Computed values

[r²SCAN] BaAg2SiSeS3 (P1): heat capacity at constant volume (50 K) = 79.2 J/(mol K), heat capacity at constant volume (100 K) = 126.4 J/(mol K), heat capacity at constant volume (200 K) = 167.2 J/(mol K), heat capacity at constant volume (298 K) = 182.4 J/(mol K), heat capacity at constant volume (600 K) = 194.4 J/(mol K), heat capacity at constant volume (1000 K) = 197.6 J/(mol K)
[PBEsol+DMFT] CaAu₃Ni₂ (P6/mmm): Sommerfeld coefficient = 24.552 mJ/(mol K²)
[PBEsol+DMFT] Nb₂RuAl₃ (P6₃/mmc): Sommerfeld coefficient = 11.478 mJ/(mol K²)
[r²SCAN] LaMg2As2 (P-3m1): hull distance = 10 meV/atom, atomization energy per atom = 3.74 eV atom⁻¹, Fermi-level density of states = 0.35 per eV per atom, unrenormalised electronic heat capacity coefficient = 4.10 mJ/(mol K²), ρ = 4.65 g/cm3
[r²SCAN] BaFeIrP₂ (I4̄m2): hull distance = 30 meV/atom, atomization energy per atom = 5.00 eV atom⁻¹, Fermi-level density of states = 0.70 per eV per atom, unrenormalised electronic heat capacity coefficient = 8.20 mJ/(mol K²), ρ = 7.58 g/cm3, formation energy with SOC = -0.876 eV atom⁻¹
[PBEsol+DMFT] HfNiSi₂ (P4/nmm): Sommerfeld coefficient = 5.236 mJ/(mol K²)
[r2SCAN+rVV10] Si₀.₆₈Al₀.₃₂O₁.₈₄ glass (remark: a learned potential made the glass): S_vib(300 K) = 1.72 k_B per atom, zero point energy E_ZP = 101 meV/atom
[PBEsol+DMFT] Ti₅Mo₃ (Im3̄m): Sommerfeld coefficient = 37.192 mJ/(mol K²)
[harmonic phonons (r2SCAN, with PBEsol+U's Born charges)] MnNb₂O₆ (Pbcn): first phonon band gap edge ratio from r2SCAN (upper/lower, 1 when there is no gap) = 1, zero-point energy (r2SCAN) = 68.1 meV/atom, vibrational contribution to the entropy at 298 K using the r²SCAN functional = 166.5 J/(mol K), r2SCAN harmonic phonon heat capacity at 298 K = 170.1 J/(mol K)
[r²SCAN] Au8Al3: volume change relative to the constituent elements = -1.98 %, formation enthalpy = -288 kJ/mol, signed distance to the convex hull of competing phases (negative if stable) = -2.1 kJ/mol, E = 98.1 GPa, bulk modulus (K) = 143 GPa, shear modulus = 35 GPa
[r2SCAN+rVV10] Pb7SnTe8 (Fm-3m): vibrational entropy at 50 K = 221 J/(mol K), vibrational entropy at 100 K = 450 J/(mol K), vibrational entropy at 200 K = 714 J/(mol K), vibrational entropy at 298 K = 870 J/(mol K), vibrational entropy at 600 K = 1147 J/(mol K), vibrational entropy at 1000 K = 1350 J/(mol K)
[r2SCAN+rVV10] amorphous Ge32Se68 (remark: a learned potential made the glass): S_vib(300 K) = 4.75 k_B per atom, zero point energy E_ZP = 28.9 meV/atom